Calculated properties

r²SCAN+rVV10 predicts that tetragonal CuS$_{4}$SbTi in I-42d, tetragonal has a unit-cell volume (Z = 16) of 2222 Å³.

rev-vdW-DF2 gives monoclinic AsSb in C2/m, monoclinic a unit-cell volume (Z = 4) of 211.5 Å³.

r²SCAN+D4 gives tetragonal SSeTa$_{5}$ in P4/nmm, tetragonal a unit-cell volume (14 atoms) of 251.6 Å³ and a volume per atom of 17.97 Å³.

r2SCAN predicts that orthorhombic Si$_{4}$Th$_{3}$ in Immm, orthorhombic has a unit-cell volume (Z = 2) of 317.1 Å³.

r2SCAN gives cubic O$_{6}$Ra$_{2}$SbTl in Fm-3m, cubic a unit-cell volume of 618.0 Å³ and a number of formula units Z of 4.

r²SCAN+rVV10 predicts that Ba3SiI2 in Fddd has a unit-cell volume (Z = 16) of 4163 Å³.

r2SCAN gives monoclinic O$_{6}$Pt$_{2}$Rb$_{2}$Zn in C2/m, monoclinic a unit-cell volume of 324.1 Å³, a number of atoms in the cell of 22 and a volume per atom of 14.73 Å³.

r²SCAN+D3(BJ)-ATM predicts that tetragonal AsBiOSr$_{4}$ in I4mm, tetragonal has a unit-cell volume of 412.9 Å³, a number of atoms in the cell of 14 and a volume per atom of 29.50 Å³.

r²SCAN+D4 predicts that C26H16O2 in P21/c has a unit-cell volume of 850.2 Å³ and a number of atoms in the cell of 88.

HSE06 predicts that InAsSSe3 in P1 has a unit-cell volume (Z = 1) of 178.3 Å³ and a volume per atom of 29.71 Å³.

r²SCANh predicts that cubic Lu$_{3}$O$_{12}$Sb$_{5}$ in I-43m, cubic has a unit-cell volume of 1206 Å³ and a number of formula units Z of 4.

BEEF-vdW gives monoclinic ordered Al$_{0.5}$In$_{0.5}$Se in Cm, monoclinic a unit-cell volume (8 atoms) of 195.7 Å³.

PBEsol gives trigonal CaGa$_{2}$Mg$_{3}$Pt$_{2}$ in P3m1, trigonal a unit-cell volume of 153.7 Å³ and a number of formula units Z of 1.

r2SCAN predicts that NaAs3Te2 in P-3m1 has a unit-cell volume (Z = 1) of 152.6 Å³.

r2SCAN predicts that monoclinic Ag$_{3}$F$_{6}$Pd in P2$_{1}$/c, monoclinic has a unit-cell volume of 288.4 Å³, a number of formula units Z of 2 and a volume per atom of 14.42 Å³.

PBE predicts that orthorhombic lutetium scandate (LuScO$_{3}$) in Pnma, orthorhombic has a unit-cell volume (20 atoms) of 243.6 Å³.